BiMg₂Rb₂As in P4mm
functional: r2SCAN shifted to the HSE06 gap + SOC
calculated absorption onset relative to the band gap: 0.40 eV
absorption threshold for vertical transitions at α = 10 μm⁻¹: 2.27 eV
direct optical absorption coefficient α at λ = 589 nm: 6.1 per μm
theoretical maximum power conversion efficiency of a 0.5 μm thick solar cell from direct absorption: 19.0 %

Gd₂H₄S in R3̄m
functional: r2SCAN shifted to the HSE06 gap
calculated absorption onset relative to the band gap: 0.18 eV
absorption threshold for vertical transitions at α = 10 μm⁻¹: 2.27 eV
direct optical absorption coefficient α at λ = 589 nm: 0.00 per μm
theoretical maximum power conversion efficiency of a 0.5 μm thick solar cell from direct absorption: 16.4 %

Nb₃Li₂NaN₆ in C2/m
functional: r2SCAN shifted to the HSE06 gap
calculated absorption onset relative to the band gap: 0.30 eV
absorption threshold for vertical transitions at α = 10 μm⁻¹: 2.29 eV
direct optical absorption coefficient α at λ = 589 nm: 0.097 per μm
theoretical maximum power conversion efficiency of a 0.5 μm thick solar cell from direct absorption: 16.3 %

NbBa₃O₆ in P1
functional: r2SCAN shifted to the HSE06 gap
calculated absorption onset relative to the band gap: 0.04 eV
absorption threshold for vertical transitions at α = 10 μm⁻¹: 3.12 eV
direct optical absorption coefficient α at λ = 589 nm: 0.00 per μm
theoretical maximum power conversion efficiency of a 0.5 μm thick solar cell from direct absorption: 13.5 %

CdPb2O2At2 in C2/m
functional: r2SCAN+rVV10 shifted to the HSE06 gap
calculated absorption onset relative to the band gap: 0.33 eV
absorption threshold for vertical transitions at α = 10 μm⁻¹: 3.36 eV
direct optical absorption coefficient α at λ = 589 nm: 0.00 per μm
theoretical maximum power conversion efficiency of a 0.5 μm thick solar cell from direct absorption: 5.6 %

Ce2AcUS8 in Pmmm
functional: r2SCAN shifted to the HSE06 gap
calculated absorption onset relative to the band gap: 0.08 eV
absorption threshold for vertical transitions at α = 10 μm⁻¹: 1.98 eV
direct optical absorption coefficient α at λ = 589 nm: 20 per μm
theoretical maximum power conversion efficiency of a 0.5 μm thick solar cell from direct absorption: 30.7 %

CuScSnS3 in Cmcm
functional: r2SCAN shifted to the HSE06 gap
calculated absorption onset relative to the band gap: 0.77 eV
absorption threshold for vertical transitions at α = 10 μm⁻¹: 2.82 eV
direct optical absorption coefficient α at λ = 589 nm: 0.00 per μm
theoretical maximum power conversion efficiency of a 0.5 μm thick solar cell from direct absorption: 9.5 %

BeCd₃O₄ in Pmn2₁
functional: r2SCAN shifted to the HSE06 gap
calculated absorption onset relative to the band gap: 0.04 eV
absorption threshold for vertical transitions at α = 10 μm⁻¹: 2.67 eV
direct optical absorption coefficient α at λ = 589 nm: 5.1 per μm
theoretical maximum power conversion efficiency of a 0.5 μm thick solar cell from direct absorption: 24.6 %

NpPdCd₂O₆ in C2/m
functional: r2SCAN shifted to the HSE06 gap
calculated absorption onset relative to the band gap: 0.48 eV
absorption threshold for vertical transitions at α = 10 μm⁻¹: 3.27 eV
direct optical absorption coefficient α at λ = 589 nm: 0.00 per μm
theoretical maximum power conversion efficiency of a 0.5 μm thick solar cell from direct absorption: 6.9 %

BiAgSrTe₃ in P2₁/m
functional: r2SCAN shifted to the HSE06 gap + SOC
calculated absorption onset relative to the band gap: 0.35 eV
absorption threshold for vertical transitions at α = 10 μm⁻¹: 1.42 eV
direct optical absorption coefficient α at λ = 589 nm: 32 per μm
theoretical maximum power conversion efficiency of a 0.5 μm thick solar cell from direct absorption: 15.6 %

ZrGeTeSe₃ in Cmc2₁
functional: r2SCAN+rVV10 shifted to the HSE06 gap
calculated absorption onset relative to the band gap: 0.44 eV
absorption threshold for vertical transitions at α = 10 μm⁻¹: 2.16 eV
direct optical absorption coefficient α at λ = 589 nm: 8.4 per μm
theoretical maximum power conversion efficiency of a 0.5 μm thick solar cell from direct absorption: 19.6 %

MoRb₂Se₂S in C2/m
functional: r2SCAN+rVV10 shifted to the HSE06 gap
calculated absorption onset relative to the band gap: 0.08 eV
absorption threshold for vertical transitions at α = 10 μm⁻¹: 1.40 eV
theoretical maximum power conversion efficiency of a 0.5 μm thick solar cell from direct absorption: 27.6 %

SnIn₂Tl₂Cl₆ in C2/m
functional: r2SCAN+rVV10 shifted to the HSE06 gap
calculated absorption onset relative to the band gap: 0.47 eV
absorption threshold for vertical transitions at α = 10 μm⁻¹: 3.28 eV
direct optical absorption coefficient α at λ = 589 nm: 0.00 per μm
theoretical maximum power conversion efficiency of a 0.5 μm thick solar cell from direct absorption: 3.7 %

ZnSb₂Te in R3m
functional: r2SCAN+rVV10 shifted to the HSE06 gap
calculated absorption onset relative to the band gap: 0.21 eV
absorption threshold for vertical transitions at α = 10 μm⁻¹: 1.47 eV
direct optical absorption coefficient α at λ = 589 nm: 26 per μm
theoretical maximum power conversion efficiency of a 0.5 μm thick solar cell from direct absorption: 3.9 %

Bi₂Ru₃Zr₂ in R3m
functional: r2SCAN shifted to the HSE06 gap + SOC
calculated absorption onset relative to the band gap: 0.15 eV
absorption threshold for vertical transitions at α = 10 μm⁻¹: 1.34 eV
direct optical absorption coefficient α at λ = 589 nm: 49 per μm
theoretical maximum power conversion efficiency of a 0.5 μm thick solar cell from direct absorption: 18.9 %

MoAg₂TlCl₈ in P1̄
functional: r2SCAN+U+rVV10 shifted to the HSE06 gap
calculated absorption onset relative to the band gap: 0.14 eV
absorption threshold for vertical transitions at α = 10 μm⁻¹: 3.14 eV
direct optical absorption coefficient α at λ = 589 nm: 1.0 per μm
theoretical maximum power conversion efficiency of a 0.5 μm thick solar cell from direct absorption: 16.4 %

TiYNa₂S₄ in P2/m
functional: r2SCAN shifted to the HSE06 gap
calculated absorption onset relative to the band gap: 0.35 eV
absorption threshold for vertical transitions at α = 10 μm⁻¹: 2.06 eV
direct optical absorption coefficient α at λ = 589 nm: 14 per μm
theoretical maximum power conversion efficiency of a 0.5 μm thick solar cell from direct absorption: 14.9 %

C₁₆H₇CuN₉ in P1̄
functional: r2SCAN+rVV10 shifted to the HSE06 gap
calculated absorption onset relative to the band gap: 0.01 eV
absorption threshold for vertical transitions at α = 10 μm⁻¹: 4.69 eV
direct optical absorption coefficient α at λ = 589 nm: 0.00 per μm
theoretical maximum power conversion efficiency of a 0.5 μm thick solar cell from direct absorption: 7.1 %

Ca2Ru7O18 in P-1
functional: r2SCAN shifted to the HSE06 gap
calculated absorption onset relative to the band gap: 0.05 eV
absorption threshold for vertical transitions at α = 10 μm⁻¹: 1.26 eV
direct optical absorption coefficient α at λ = 589 nm: 39 per μm
theoretical maximum power conversion efficiency of a 0.5 μm thick solar cell from direct absorption: 31.4 %

TlPbSeCl in R3m
functional: r2SCAN shifted to the HSE06 gap + SOC
calculated absorption onset relative to the band gap: 0.24 eV
absorption threshold for vertical transitions at α = 10 μm⁻¹: 2.28 eV
direct optical absorption coefficient α at λ = 589 nm: 6.7 per μm
theoretical maximum power conversion efficiency of a 0.5 μm thick solar cell from direct absorption: 25.7 %

TlSr2NdCu2O7 in Pmm2
functional: r2SCAN shifted to the HSE06 gap
remark: 4f levels left out
calculated absorption onset relative to the band gap: 0.69 eV
absorption threshold for vertical transitions at α = 10 μm⁻¹: 3.24 eV
direct optical absorption coefficient α at λ = 589 nm: 0.00 per μm
theoretical maximum power conversion efficiency of a 0.5 μm thick solar cell from direct absorption: 3.5 %

In₄MgS₇ in P3̄m1
functional: r2SCAN+rVV10 shifted to the HSE06 gap
calculated absorption onset relative to the band gap: 0.44 eV
absorption threshold for vertical transitions at α = 10 μm⁻¹: 3.27 eV
direct optical absorption coefficient α at λ = 589 nm: 0.68 per μm
theoretical maximum power conversion efficiency of a 0.5 μm thick solar cell from direct absorption: 14.8 %

SnBi₃K₃S₈ in R3̄m
functional: r2SCAN+rVV10 shifted to the HSE06 gap
calculated absorption onset relative to the band gap: 0.65 eV
absorption threshold for vertical transitions at α = 10 μm⁻¹: 3.27 eV
direct optical absorption coefficient α at λ = 589 nm: 0.00 per μm
theoretical maximum power conversion efficiency of a 0.5 μm thick solar cell from direct absorption: 7.1 %

CsLiSiAs2 in Cmme
functional: r2SCAN+rVV10 shifted to the HSE06 gap
calculated absorption onset relative to the band gap: 0.48 eV
absorption threshold for vertical transitions at α = 10 μm⁻¹: 2.41 eV
direct optical absorption coefficient α at λ = 589 nm: 1.6 per μm
theoretical maximum power conversion efficiency of a 0.5 μm thick solar cell from direct absorption: 21.9 %